ScTiCu4Al2 (space group I41/amd)
functional: DFT (r2SCAN)
imaginary dielectric function ε2 (interband only) at 3 eV: 9.7
imaginary dielectric function ε2 (interband only) at 5 eV: 13

Y5Ru2Bi (space group I4/mcm)
functional: DFT (r2SCAN)
imaginary dielectric function ε2 (interband only) at 0.5 eV: 60
imaginary dielectric function ε2 (interband only) at 0.75 eV: 42
imaginary dielectric function ε2 (interband only) at 1 eV: 28
imaginary dielectric function ε2 (interband only) at 1.25 eV: 26
imaginary dielectric function ε2 (interband only) at 1.5 eV: 24
imaginary dielectric function ε2 (interband only) at 2 eV: 20

PtAlTe4 (space group C2/m)
functional: r2SCAN+rVV10
imaginary dielectric function ε2 (interband only) at 0.5 eV: 22
imaginary dielectric function ε2 (interband only) at 0.75 eV: 21
imaginary dielectric function ε2 (interband only) at 1 eV: 21
imaginary dielectric function ε2 (interband only) at 1.25 eV: 25
imaginary dielectric function ε2 (interband only) at 1.5 eV: 24
imaginary dielectric function ε2 (interband only) at 2 eV: 24

SrCa3GeSi3 (space group Pmm2)
functional: DFT (r2SCAN)
imaginary dielectric function ε2 (interband only) at 3 eV: 12
imaginary dielectric function ε2 (interband only) at 5 eV: 7.0

TaVB (space group Pnma)
functional: DFT (r2SCAN)
imaginary dielectric function ε2 (interband only) at 3 eV: 15
imaginary dielectric function ε2 (interband only) at 5 eV: 12

NiAuZn6 (space group C2/m)
functional: DFT (r2SCAN)
imaginary dielectric function ε2 (interband only) at 3 eV: 17
imaginary dielectric function ε2 (interband only) at 5 eV: 4.9

V4W3Mo4 (space group I4/mmm)
functional: DFT (r2SCAN)
imaginary dielectric function ε2 (interband only) at 0.5 eV: 82
imaginary dielectric function ε2 (interband only) at 0.75 eV: 43
imaginary dielectric function ε2 (interband only) at 1 eV: 39
imaginary dielectric function ε2 (interband only) at 1.25 eV: 37
imaginary dielectric function ε2 (interband only) at 1.5 eV: 32
imaginary dielectric function ε2 (interband only) at 2 eV: 26

Cu3In (space group Pmmn)
functional: DFT (r2SCAN)
imaginary dielectric function ε2 (interband only) at 3 eV: 15
imaginary dielectric function ε2 (interband only) at 5 eV: 5.7

La2CuIn (space group Fm-3m)
functional: DFT (r2SCAN)
imaginary dielectric function ε2 (interband only) at 3 eV: 10
imaginary dielectric function ε2 (interband only) at 5 eV: 6.2

TmNi4B (space group P6/mmm)
functional: DFT (r2SCAN)
imaginary dielectric function ε2 (interband only) at 0.5 eV: 81
imaginary dielectric function ε2 (interband only) at 0.75 eV: 64
imaginary dielectric function ε2 (interband only) at 1 eV: 46
imaginary dielectric function ε2 (interband only) at 1.25 eV: 31
imaginary dielectric function ε2 (interband only) at 1.5 eV: 27
imaginary dielectric function ε2 (interband only) at 2 eV: 25

Y4RuIr (space group P21/c)
functional: DFT (r2SCAN)
imaginary dielectric function ε2 (interband only) at 0.5 eV: 37
imaginary dielectric function ε2 (interband only) at 0.75 eV: 38
imaginary dielectric function ε2 (interband only) at 1 eV: 35
imaginary dielectric function ε2 (interband only) at 1.25 eV: 30
imaginary dielectric function ε2 (interband only) at 1.5 eV: 23
imaginary dielectric function ε2 (interband only) at 2 eV: 19

Y2ScMgC (space group P4/mmm)
functional: DFT (r2SCAN)
imaginary dielectric function ε2 (interband only) at 3 eV: 11
imaginary dielectric function ε2 (interband only) at 5 eV: 5.2

YFe4Ga (space group F-43m)
functional: DFT (r2SCAN)
imaginary dielectric function ε2 (interband only) at 0.5 eV: 136
imaginary dielectric function ε2 (interband only) at 0.75 eV: 89
imaginary dielectric function ε2 (interband only) at 1 eV: 38
imaginary dielectric function ε2 (interband only) at 1.25 eV: 19
imaginary dielectric function ε2 (interband only) at 1.5 eV: 19
imaginary dielectric function ε2 (interband only) at 2 eV: 22

CoNiP (space group F-43m)
functional: DFT (r2SCAN)
imaginary dielectric function ε2 (interband only) at 0.5 eV: 35
imaginary dielectric function ε2 (interband only) at 1 eV: 35
imaginary dielectric function ε2 (interband only) at 1.25 eV: 32
imaginary dielectric function ε2 (interband only) at 1.5 eV: 25
imaginary dielectric function ε2 (interband only) at 2 eV: 16

MoNi4 (space group I4/m)
functional: DFT (r2SCAN)
imaginary dielectric function ε2 (interband only) at 3 eV: 22
imaginary dielectric function ε2 (interband only) at 5 eV: 6.6

Sc6Se5 (space group C2/m)
functional: DFT (r2SCAN)
imaginary dielectric function ε2 (interband only) at 0.5 eV: 71
imaginary dielectric function ε2 (interband only) at 0.75 eV: 60
imaginary dielectric function ε2 (interband only) at 1 eV: 43
imaginary dielectric function ε2 (interband only) at 1.25 eV: 21
imaginary dielectric function ε2 (interband only) at 1.5 eV: 14
imaginary dielectric function ε2 (interband only) at 2 eV: 6.9

NiRhPt2 (space group I4/mmm)
functional: DFT (r2SCAN)
imaginary dielectric function ε2 (interband only) at 3 eV: 14
imaginary dielectric function ε2 (interband only) at 5 eV: 4.9

Zr6Ni16Ga7 (space group Fm-3m)
functional: DFT (r2SCAN)
imaginary dielectric function ε2 (interband only) at 0.5 eV: 136
imaginary dielectric function ε2 (interband only) at 0.75 eV: 56
imaginary dielectric function ε2 (interband only) at 1 eV: 33
imaginary dielectric function ε2 (interband only) at 1.25 eV: 29
imaginary dielectric function ε2 (interband only) at 1.5 eV: 26
imaginary dielectric function ε2 (interband only) at 2 eV: 23

Ba2InSb2 (space group Cmc21)
functional: r2SCAN+rVV10
imaginary dielectric function ε2 (interband only) at 0.5 eV: 4.3
imaginary dielectric function ε2 (interband only) at 0.75 eV: 3.7
imaginary dielectric function ε2 (interband only) at 1 eV: 6.7
imaginary dielectric function ε2 (interband only) at 1.25 eV: 6.9
imaginary dielectric function ε2 (interband only) at 1.5 eV: 8.0
imaginary dielectric function ε2 (interband only) at 2 eV: 7.2

HgSe (mercury(II) selenide) (space group Pmmn)
functional: r2SCAN+rVV10
imaginary dielectric function ε2 (interband only) at 3 eV: 9.7
imaginary dielectric function ε2 (interband only) at 5 eV: 5.8

NiBiSb (space group Pmn21)
functional: DFT (r2SCAN)
imaginary dielectric function ε2 (interband only) at 3 eV: 17
imaginary dielectric function ε2 (interband only) at 5 eV: 6.0

Ba5Ga2Al3Ge (space group P-6m2)
functional: DFT (r2SCAN)
imaginary dielectric function ε2 (interband only) at 3 eV: 16
imaginary dielectric function ε2 (interband only) at 5 eV: 4.4

BaLa2MgCo (space group P4/mmm)
functional: DFT (r2SCAN)
imaginary dielectric function ε2 (interband only) at 3 eV: 8.6
imaginary dielectric function ε2 (interband only) at 5 eV: 4.3

EuCr2As2 (space group I4/mmm)
functional: DFT (r2SCAN)
imaginary dielectric function ε2 (interband only) at 3 eV: 10
imaginary dielectric function ε2 (interband only) at 5 eV: 9.0

MgCrON (space group P4/mmm)
functional: DFT (r2SCAN)
imaginary dielectric function ε2 (interband only) at 3 eV: 14
imaginary dielectric function ε2 (interband only) at 5 eV: 3.7

Sm2Ru3Ge5 (space group Ibam)
functional: DFT (r2SCAN)
imaginary dielectric function ε2 (interband only) at 3 eV: 14
imaginary dielectric function ε2 (interband only) at 5 eV: 11

Sc2FeAgC (space group P4/mmm)
functional: DFT (r2SCAN)
imaginary dielectric function ε2 (interband only) at 0.5 eV: 54
imaginary dielectric function ε2 (interband only) at 0.75 eV: 33
imaginary dielectric function ε2 (interband only) at 1 eV: 17
imaginary dielectric function ε2 (interband only) at 1.25 eV: 13
imaginary dielectric function ε2 (interband only) at 1.5 eV: 13
imaginary dielectric function ε2 (interband only) at 2 eV: 14

Y6Ag5In (space group Cmmm)
functional: DFT (r2SCAN)
imaginary dielectric function ε2 (interband only) at 0.5 eV: 75
imaginary dielectric function ε2 (interband only) at 0.75 eV: 45
imaginary dielectric function ε2 (interband only) at 1 eV: 23
imaginary dielectric function ε2 (interband only) at 1.25 eV: 15
imaginary dielectric function ε2 (interband only) at 1.5 eV: 11
imaginary dielectric function ε2 (interband only) at 2 eV: 9.5

ZrVMo (space group Imma)
functional: DFT (r2SCAN)
imaginary dielectric function ε2 (interband only) at 3 eV: 21
imaginary dielectric function ε2 (interband only) at 5 eV: 12

Pd9BiSb2 (space group P4/mmm)
functional: DFT (r2SCAN)
imaginary dielectric function ε2 (interband only) at 0.5 eV: 40
imaginary dielectric function ε2 (interband only) at 0.75 eV: 24
imaginary dielectric function ε2 (interband only) at 1 eV: 19
imaginary dielectric function ε2 (interband only) at 1.25 eV: 17
imaginary dielectric function ε2 (interband only) at 1.5 eV: 30
imaginary dielectric function ε2 (interband only) at 2 eV: 32

NdRuGe (space group P4/nmm)
functional: DFT (r2SCAN)
imaginary dielectric function ε2 (interband only) at 3 eV: 10
imaginary dielectric function ε2 (interband only) at 5 eV: 9.4

Sc4Ni3Zn (space group P4/mmm)
functional: DFT (r2SCAN)
imaginary dielectric function ε2 (interband only) at 0.5 eV: 44
imaginary dielectric function ε2 (interband only) at 0.75 eV: 22
imaginary dielectric function ε2 (interband only) at 1 eV: 13
imaginary dielectric function ε2 (interband only) at 1.25 eV: 7.6
imaginary dielectric function ε2 (interband only) at 1.5 eV: 4.8
imaginary dielectric function ε2 (interband only) at 2 eV: 7.2